crystal, space group, functional, result
NaCuO2, C2/m, "r²SCAN+U, for its lowest face", surface formation energy per unit area 0.34 J/m²; ionization potential of the surface 5.87 eV
monoclinic Mg₃Ag₆In, No. 11, "r²SCAN, for its lowest face", surface formation energy per unit area 0.86 J/m²; work function Φ 4.23 eV